DFT results

| Formula | Space group | Method | Remark | Mixing enthalpy with respect to P42/mnm HgSe and P42/mnm ZnSe [meV atom⁻¹] |
|---|---|---|---|---|
| ZnHgSe2 | Cmmm | r2SCAN+D3(BJ) | doubtful: it includes the strain energy of another functional's geometry | 15.29 |